Computed values

compound  space group  functional  formation energy [eV per atom]
Cs2Na2SeTe  P4mm  r²SCAN  -1.27
Sr2InGaS5  Cmc2_1  r²SCAN  -1.57
Mg2TaN3  Cmc2_1  r²SCAN  -1.27
Tl2AsBi  I-42d  PET-MAD-S 1.6 (machine-learned potential)  0.12
YNi2B2C  I4/mmm  r2SCAN+rVV10  -0.59
C16H22N2  P-1  r2SCAN+rVV10  -0.11
BaBe2N2  I4/mcm  SCAN  -1.18
Ca3Rh2Pd2As4  P-3m1  r²SCAN  -0.94